First-principles data

[r²SCAN] TbTiSi (P4/nmm, no. 129): G-modulus = 59.1 GPa, Young modulus = 146 GPa, Poisson's ratio = 0.24, density ρ = 6.26 g cm⁻³, K = 92.6 GPa, A^U = 0.66